Simulation summary

crystal; space group; system; theory; remark; result
AgZnInSe3; No. 20; -; DFT-HSE06; -; "computed Eg (direct) 1.22 eV; calculated density 5.50 g/cm³; E_compound − E_competing phases 16 meV atom⁻¹"
SI2O6; C2/c; -; r²SCAN+rVV10; -; "closest S–O contact distance 1.48 Å; closest I–O contact distance 1.97 Å"
Sr2OIBr; No. 46; +1.5% biaxial strain in the (100) plane; vdW-DF-cx; -; computed minimum direct band gap 3.461 eV
Sr2FeH6; No. 225; at 300 K; DFT-r2SCAN; -; "median heat-carrier MFP 73 nm; κ-weighted median phonon speed 3.0 km s⁻¹; median phonon scattering time for heat-carrying modes 23 ps"
ErMn3B; P4mm; -; DFT-r2SCAN; 4f moments left out; net magnetic moment μ 1.7 Bohr magnetons per atom
Ca2Ir4ZnSi3; No. 115; -; DFT-r2SCAN; -; incompressibility 162 GPa
C6H8N4S; No. 15; -; r²SCAN+rVV10; -; "electric field gradient (EFG) Vzz at sulfur nuclei 21.3 ×10²¹ V/m²; EFG asymmetry parameter η at the S site 0.65; absolute value of the nuclear quadrupole coupling constant of sulfur 35.8 MHz; S NQR frequency ν_NQR (highest line) 19.1 MHz"
Ba7Ag(BO3)6; No. 2; -; DFT-r2SCAN; -; "mh* at 3° from [101] 1.7 m_e; mh* at 10° from [1−1−1] 28 m_e"
Ge2O3F2; No. 2; at 300 K; DFT-r2SCAN; -; "phonon frequency below which 50% of the heat is carried 91 cm^-1; phonon frequency below which 90% of the heat is carried 240 cm^-1"
Gd3RbTl2S6; No. 12; -; DFT-HSE06; -; formation energy -1.8 eV/atom
β-Ga2O3; C2/m; S on O's site next to interstitial Ga; DFT-HSE06; S_O–Ga_i(+3) may not be converged; E_bind (S_O⁰ + Ga_i⁺³ → (S_O-Ga_i)⁺³, positive = bound) 0.36 eV
nickel fluosilicate (NiSiF6); No. 163; -; r²SCAN+U; -; "antiferromagnetic-to-paramagnetic transition temperature 1.2 K; T_MFA 1.6 K; paramagnetic Curie–Weiss temperature -0.68 K; bandwidth of the spin-wave dispersion 0.47 meV; maximum magnon velocity 0.20 km s⁻¹; lowest magnon propagation speed 0.13 km s⁻¹"